compound & space group & system & method & remark & result \\
\hline
Mg$_2$Al$_4$Si$_5$O$_{18}$ & Cccm, #66 & O vacancy (V$_{O}$), on the 16m position with fractional coordinates 0.08, 0.06, 0.15 & r²SCAN with HSE06 band edges & - & transition level ε(2+/0) measured from the VBM 3.00 eV; transition level ε(2+/0) measured down from the CBM 3.73 eV \\
ScSbSe$_3$ & P2$_1$/m, #11 & Se-on-Sb antisite (Se$_{Sb}$) & hybrid DFT (HSE06) & further charges may be stable & transition level ε(1+/1-) measured from the VBM 0.04 eV; transition level ε(1+/1-) measured down from the CBM 1.09 eV; transition level ε(1-/3-) measured from the VBM 0.25 eV; transition level ε(1-/3-) measured down from the CBM 0.88 eV \\
Li$_5$ReO$_6$ & C2/m, #12 & interstitial Li (Li$_{i}$) & r²SCAN with HSE06 band edges & further charges may be stable & transition level ε(1+/0) measured from the VBM 2.75 eV; transition level ε(1+/0) measured down from the CBM 0.85 eV \\
ordered GaSe$_{0.75}$S$_{0.25}$ & P6$_3$mc, #186 & Se vacancy (V$_{Se}$), Wyckoff position 2a (0, 0, 0.36) & hybrid DFT (HSE06) & - & transition level ε(0/1-) measured from the VBM 1.41 eV; transition level ε(0/1-) measured down from the CBM 0.57 eV; transition level ε(1-/2-) measured from the VBM 1.71 eV; transition level ε(1-/2-) measured down from the CBM 0.27 eV \\
ordered BeSiAs$_{0.5}$P$_{1.5}$ & C2, #5 & C at the P position (C$_{P}$), 2b site (0, 0.23, 0.5) & DD-RSH-CAM & - & transition level ε(0/1-) measured from the VBM 0.06 eV; transition level ε(0/1-) measured down from the CBM 1.69 eV \\
TiS$_3$ (titanium trisulfide) & P2$_1$/m, #11 & As at the S position (As$_{S}$), on the 2e position, fractional coordinates 0.03, 0.25, 0.82 & r²SCAN+rVV10 with HSE06 band edges & further charges may be stable & transition level ε(3+/1+) measured from the VBM 0.11 eV; transition level ε(3+/1+) measured down from the CBM 0.98 eV; transition level ε(1+/0) measured from the VBM 0.25 eV; transition level ε(1+/0) measured down from the CBM 0.84 eV; transition level ε(0/1-) measured from the VBM 0.61 eV; transition level ε(0/1-) measured down from the CBM 0.48 eV \\
Sr$_3$Ga$_4$O$_9$ & P$\bar{1}$, #2 & O vacancy (V$_{O}$), on the 2i (0.3, 0.64, 0.91) site & hybrid DFT (HSE06) & further charges may be stable & transition level ε(2+/0) measured from the VBM 2.61 eV; transition level ε(2+/0) measured down from the CBM 2.08 eV \\
6H-perovskite Ba$_3$MgSb$_2$O$_9$ & - & Sb vacancy (V$_{Sb}$) & DD-RSH-CAM & - & transition level ε(2-/4-) measured from the VBM 3.80 eV; transition level ε(2-/4-) measured down from the CBM 2.65 eV; transition level ε(4-/5-) measured from the VBM 4.15 eV; transition level ε(4-/5-) measured down from the CBM 2.30 eV \\
InSbO$_4$ (indium antimonate) & P2$_1$/c, #14 & H in an interstitial position (H$_{i}$) & r²SCAN with HSE06 band edges & - & transition level ε(1+/0) measured from the VBM 2.71 eV; transition level ε(1+/0) measured down from the CBM 0.02 eV \\
AcCl$_3$ (actinium chloride) & P6$_3$/m, #176 & Li in an interstitial position (Li$_{i}$) & r²SCAN+rVV10 with HSE06 band edges & further charges may be stable & transition level ε(1+/0) measured from the VBM 5.82 eV; transition level ε(1+/0) measured down from the CBM 0.55 eV \\
SrGa$_2$O$_4$ (strontium gallate) & P2$_1$/c, #14 & La at the Sr position (La$_{Sr}$), on the 4e position, fractional coordinates 0.2, 0.15, 0.2 & hybrid DFT (HSE06) & - & transition level ε(1+/0) measured from the VBM 4.53 eV; transition level ε(1+/0) measured down from the CBM 0.04 eV \\
ferroelectric orthorhombic hafnium oxide & - & vacancy–Zr defect pair (V$_{O}$–Zr$_{Hf}$) & DFT (r2SCAN) & - & transition level ε(2+/1+) measured from the VBM 2.89 eV; transition level ε(1+/0) measured from the VBM 3.07 eV; transition level ε(0/1-) measured from the VBM 4.37 eV; transition level ε(1-/2-) measured from the VBM 4.61 eV \\
glassy O$_{62.5}$Al$_{25}$Hf$_{12.5}$ & - & Al vacancy (V$_{Al}$), mean across sites & hybrid DFT (HSE06) & this method failed its lab check; a learned potential made the glass & transition level ε(1-/2-) measured from the VBM 1.99 eV; transition level ε(1-/2-) measured down from the CBM 3.74 eV; transition level ε(2-/3-) measured from the VBM 1.85 eV; transition level ε(2-/3-) measured down from the CBM 3.88 eV; transition level ε(1-/3-) measured from the VBM 1.92 eV; transition level ε(1-/3-) measured down from the CBM 3.81 eV \\
Ca$_2$ThSi$_8$O$_{20}$ & I422, #97 & Ca vacancy (V$_{Ca}$) & DD-RSH-CAM & further charges may be stable & transition level ε(1-/2-) measured from the VBM 3.85 eV; transition level ε(1-/2-) measured down from the CBM 5.51 eV \\
Ag2MgSiS4 & I-4 & N on S's site & r²SCAN with HSE06 band edges & further charges may be stable & transition level ε(0/1-) measured from the VBM 0.81 eV; transition level ε(0/1-) measured down from the CBM 2.12 eV \\
Hg$_2$CdS$_3$ & Cc, #9 & S vacancy (V$_{S}$), Wyckoff position 4a (0.37, 0.42, 0.12) & hybrid DFT (HSE06) & further charges may be stable & transition level ε(2+/1+) measured from the VBM 0.94 eV; transition level ε(2+/1+) measured down from the CBM 0.02 eV; transition level ε(1+/0) measured from the VBM 0.95 eV; transition level ε(1+/0) measured down from the CBM 0.00 eV \\
Sc$_2$GeTe$_4$ & C2/m, #12 & Te-on-Ge antisite (Te$_{Ge}$) & hybrid DFT (HSE06) & further charges may be stable & transition level ε(2+/0) measured from the VBM 0.40 eV; transition level ε(2+/0) measured down from the CBM 0.40 eV; transition level ε(0/2-) measured from the VBM 0.55 eV; transition level ε(0/2-) measured down from the CBM 0.25 eV \\
Cu$_2$P$_7$ & C2/m, #12 & C at the P position (C$_{P}$), 8j site at (0.12, 0.34, 0.17) & hybrid DFT (HSE06) & - & transition level ε(0/1-) measured from the VBM 0.04 eV; transition level ε(0/1-) measured down from the CBM 1.24 eV \\
Bi$_2$O$_2$(TeO$_3$) & Aem2, #39 & F at the O position (F$_{O}$), 4c site (0.21, 0.25, 0.35) & r²SCAN+rVV10 with HSE06 band edges & - & transition level ε(1+/1-) measured from the VBM 2.73 eV; transition level ε(1+/1-) measured down from the CBM 0.41 eV \\
Ag$_2$SiSe$_3$ & P2$_1$/c, #14 & interstitial Si (Si$_{i}$) & r²SCAN with HSE06 band edges & further charges may be stable & transition level ε(2+/0) measured from the VBM 0.58 eV; transition level ε(2+/0) measured down from the CBM 1.10 eV; transition level ε(0/1-) measured from the VBM 1.46 eV; transition level ε(0/1-) measured down from the CBM 0.22 eV \\
glassy O$_{60}$In$_{40}$ & - & Pt at the In position (Pt$_{In}$), mean across sites & DFT (r2SCAN) & the same calculation in HSE06 failed its lab check; a learned potential made the glass; only 2 of 6 sites gave a value & transition level ε(1-/2-) measured from the VBM 2.67 eV; transition level ε(2-/3-) measured from the VBM 2.19 eV; transition level ε(1-/3-) measured from the VBM 2.43 eV \\
Ta$_2$Pd$_3$Se$_8$ & Pbam, #55 & W at the Ta position (W$_{Ta}$) & r²SCAN with HSE06 band edges & - & transition level ε(1+/0) measured from the VBM 0.99 eV; transition level ε(1+/0) measured down from the CBM 0.25 eV \\
GaAlSb2 & P-4m2 & Sb vacancy & r²SCAN+rVV10 with HSE06 band edges & - & transition level ε(1+/0) measured from the VBM 0.45 eV; transition level ε(1+/0) measured down from the CBM 0.65 eV; transition level ε(0/1-) measured from the VBM 0.60 eV; transition level ε(0/1-) measured down from the CBM 0.50 eV; transition level ε(1-/2-) measured from the VBM 0.65 eV; transition level ε(1-/2-) measured down from the CBM 0.45 eV \\
half-Heusler niobium iron antimonide & - & H in an interstitial position (H$_{i}$) & r²SCAN with HSE06 band edges & - & transition level ε(1+/0) measured from the VBM 1.26 eV; transition level ε(1+/0) measured down from the CBM 0.00 eV \\
CaCuAs & P6$_3$/mmc, #194 & Li at the Ca position (Li$_{Ca}$) & r²SCAN with HSE06 band edges & Its formation energy is below zero at every Fermi level, so either the crystal takes up this defect in bulk, or a competing phase that would limit it isn't listed & transition level ε(0/1-) measured from the VBM 0.01 eV; transition level ε(0/1-) measured down from the CBM 0.51 eV \\
Ba3Sc4O9 & R-3m & Cl on O's site, site 18h at 0.16 0.84 0.78 & r²SCAN with HSE06 band edges & further charges may be stable & transition level ε(1+/0) measured from the VBM 4.21 eV; transition level ε(1+/0) measured down from the CBM 0.75 eV \\
Li2O & Fm-3m & interstitial Li & r²SCAN with HSE06 band edges & - & transition level ε(1+/0) measured from the VBM 6.51 eV; transition level ε(1+/0) measured down from the CBM 0.14 eV \\
BaGa(BO$_3$)F$_2$ & P6$_3$/m, #176 & Si at the Ga position (Si$_{Ga}$) & r²SCAN with HSE06 band edges & - & transition level ε(1+/0) measured from the VBM 6.16 eV; transition level ε(1+/0) measured down from the CBM 1.05 eV \\
Rb2CdCl4 & I4/mmm & Cl vacancy, site 4e at 0 0 0.16 & DD-RSH-CAM & - & transition level ε(1+/1-) measured from the VBM 5.29 eV; transition level ε(1+/1-) measured down from the CBM 1.69 eV \\
Sb2S3 & P-1 & P on S's site, site 2i at 0.28 0.43 0.61 & hybrid DFT (HSE06) & - & transition level ε(1+/1-) measured from the VBM 1.18 eV; transition level ε(1+/1-) measured down from the CBM 1.26 eV \\
beta-tin tetraborate & - & B vacancy (V$_{B}$), 4b site (0.25, 0.82, 0.91) & hybrid DFT (HSE06) & - & transition level ε(1+/0) measured from the VBM 0.23 eV; transition level ε(1+/0) measured down from the CBM 4.57 eV; transition level ε(0/1-) measured from the VBM 0.57 eV; transition level ε(0/1-) measured down from the CBM 4.22 eV; transition level ε(1-/2-) measured from the VBM 0.88 eV; transition level ε(1-/2-) measured down from the CBM 3.92 eV \\
Mg2SnSiP4 & I-4 & C on P's site & r²SCAN with HSE06 band edges & - & transition level ε(0/1-) measured from the VBM 0.49 eV; transition level ε(0/1-) measured down from the CBM 1.85 eV \\